DFT results

Task: estimate the the study of adsorption in HSE06+D4 (starting from r2SCAN's structures) result for a (110)-oriented tetragonal AgScHfSe4 surface [P4122, tetragonal] (slab: large).
Answer: NH3 adsorption energy (HSE06+D4) -1.41 eV